With r2SCAN, we obtain for a MgGaF5(130) slab (No. 20) (top layer F, then F and Ga) a Δz of surface F (positive away from the slab center) of 0.45 Å.
With r2SCAN, we obtain for ε-Lu2S3 (T/K = 300) a lattice thermal conductivity of 6.5 W/m-K, a k_L (no isotope scattering) of 6.5 W/m-K, a polycrystalline lattice thermal conductivity (100 nm grain size) of 3.2 W/m-K, a thermal diffusivity of the lattice of 4.0 mm²/s, a volumetric heat capacity at constant volume of 1.62 MJ/(m³ K) and a heat-capacity-weighted anharmonic linewidth-to-frequency ratio in percent of 1.7.
Calculations on Ba2AuCu (No. 160) ([1-100] axis strained uniaxially by -2.4%) with HSEsol yield a calculated band gap of 0.00 eV.
With r2SCAN+rVV10, we obtain for amorphous Ge13Te55Se32 (remark: a learned potential made the glass) a harmonic lattice specific heat C_V at 500 K of 0.235 J/(g K) and a harmonic lattice specific heat C_V at 600 K of 0.236 J/(g K).
Calculations on amorphous Ge43Sb18Te39 with r2SCAN+rVV10 (remark: a learned potential made the glass) yield a density (d) of 5.658 g/cm3, a Young's modulus of 32.615 GPa, an average atomic coordination of 3.107, a mean bond length ⟨d⟩ of 2.697 Å and a ΔE_form of 0.085 eV atom⁻¹.
With r2SCAN, we obtain for La11Pd4Ag9 (No. 65) a ΔH_f of -0.45 eV atom⁻¹.
Calculations on a Zr5Rh2In4(130) slab (No. 55) with r2SCAN yield a surface formation energy of 1.55 J/m2.
With r2SCAN, we obtain for Li2AgF3 (Immm) a ΔH_f of -2.40 eV atom⁻¹.
With r2SCAN, we obtain for Na2Cu2SnS4 (No. 12) an occupation n_3d per Cu atom of 9.7, a band center ε_3d − E_F of occupied Cu states of -2.27 eV, an occupation n_5s per Sn atom of 1.3, a band center ε_5s − E_F of occupied Sn states of -8.43 eV, an occupation n_5p per Sn atom of 1.9 and an occupation n_3p per S atom of 4.9.
Calculations on La on Hf's site next to Zr on Hf's site in monoclinic HfO2 (P21/c) with HSE06 (remark: the host may rearrange around La_Hf(+1)) yield a binding energy for (La_Hf-Zr_Hf) (q = +1) from La_Hf (q = +1) + Zr_Hf (q = 0) (> 0 is attractive) of -0.02 eV.
Calculations on TiTa2Mo6 (No. 162) with r2SCAN yield an unscreened intraband plasma energy of 6.65 eV, a minimum Drude plasma frequency over polarization directions of 6.37 eV, a lowest bulk plasmon energy of 10.87 eV, a plasmonic quality factor −ε_1/ε_2 at 633 nm of 0.14, a solar energy absorption of an opaque layer of 33 % and a visible transmittance T_vis at a film thickness of 10 nm of 17 %.
Calculations on CuIn2PS2 (No. 119) (T/K = 600) with r2SCAN yield a lattice thermal conductivity of 3.3 W/m-K, a k_L (no isotope scattering) of 3.3 W/m-K, a polycrystalline lattice thermal conductivity (100 nm grain size) of 2.0 W/m-K, a thermal diffusivity of the lattice of 1.9 mm²/s, a volumetric heat capacity at constant volume of 1.78 MJ/(m³ K) and a heat-capacity-weighted anharmonic linewidth-to-frequency ratio in percent of 5.0.
With r2SCAN, we obtain for ZnPdScO4 (C2/c) a Zn rms displacement from equilibrium along a, ⟨u_a²⟩^(1/2), at 298 K of 0.077 Å, a √⟨u_b²⟩ of Zn at 298 K of 0.079 Å, a u_rms of Zn along c at 298 K of 0.075 Å, a Pd rms displacement from equilibrium along a, ⟨u_a²⟩^(1/2), at 298 K of 0.060 Å, a √⟨u_b²⟩ of Pd at 298 K of 0.061 Å and a u_rms of Pd along c at 298 K of 0.061 Å.
Calculations on La2MgCo5B2 (No. 127) with r2SCAN yield a ⟨V_Bader⟩(La) of 18.7 Å3, a ⟨V_Bader⟩(Mg) of 6.5 Å3, a ⟨V_Bader⟩(Co) of 15.8 Å3 and a ⟨V_Bader⟩(B) of 9.1 Å3.
Calculations on Cs2Rb2OI2 (I4/mmm) with r2SCAN+rVV10 yield a V_zz(I) of -1.99 ×10²¹ V/m², an EFG asymmetry parameter η at the I site of 0.00, an I quadrupolar coupling constant C_Q (absolute value) of 33.2 MHz and a highest nuclear quadrupole resonance frequency of iodine of 9.95 MHz.
With r2SCAN, we obtain for LaMnCoGe2 (No. 119) (remark: doubtful) a calculated band gap of 0.00 eV.
With RPA+ on HSE06's orbitals, we obtain for Sb migration by the interstitial mechanism in AlAs (zinc-blende, charge +1) a 3D migration barrier of 1.01 eV.
With r2SCAN, we obtain for Sr3Pd3Cu2 (No. 63) an unscreened intraband plasma energy of 3.17 eV, a minimum Drude plasma frequency over polarization directions of 2.67 eV, a lowest bulk plasmon energy of 7.11 eV, a plasmonic quality factor −ε_1/ε_2 at 633 nm of 0.11, a solar energy absorption of an opaque layer of 48 % and a visible transmittance T_vis at a film thickness of 10 nm of 38 %.
With r2SCAN, we obtain for ScFePd6 (No. 123) a DOS at the Fermi level of 0.58 per eV per atom.
With r2SCAN, we obtain for CuZnP2O7 (No. 2) a slope of E_g versus pressure of -7.1 meV/GPa, a calculated volume deformation potential of the band gap a_V of 0.82 eV, a calculated hydrostatic deformation potential of the lowest direct gap (dE/d ln V) of 0.68 eV, a d ln μ/d ln V of the magnetic moment μ of 0.06 and a modulus of hydrostatic compression of 115 GPa.
With HSE06, we obtain for Sr3MgPdO6 (R-3c) a calculated minimum direct energy gap of 4.04 eV and a calculated electronic band gap E_g with SOC included of 3.99 eV.
Calculations on Mg8Mn3O11 (No. 166) with HSE06 yield a calculated band gap of 4.12 eV.
Calculations on potassium substituting for barium (K_Ba) in BaLa2ZnO5 (No. 140) (growth conditions most conducive to defect formation) with r2SCAN with HSE06 band edges yield a formation energy in the +1 charge state with the Fermi level at the valence band maximum of 1.07 eV, a formation energy in the 0 charge state with the Fermi level at the valence band maximum of 1.17 eV and a formation energy in the -1 charge state with the Fermi level at the valence band maximum of 1.66 eV.
Calculations on Ba2MnN3 (No. 64) with r2SCAN shifted to the HSE06 gap yield a zero-frequency electronic refractive index of 2.79, an electronic part of the relative permittivity (ε_el) of 7.77, a n at 589 nm of 3.02, a zero-frequency electronic birefringence Δn(0) of 0.173, a double refraction for 589 nm light of 0.288 and an energy at which direct absorption first reaches 1 per micrometre of 1.58 eV.